crystal & symmetry & case & theory & result \\
\hline
HfSn4S3Se7 & P3m1 & neutral S-on-Se antisite (site 3 of 7), 45-atom cell, from the pure elements & r2SCAN+rVV10 & defect formation energy -0.26 eV \\
BaSbO2Cl & Cmcm & (130) surface, ending in Cl over SbO2 & r2SCAN & outer atoms move out from slab middle (Cl) -0.03 Å \\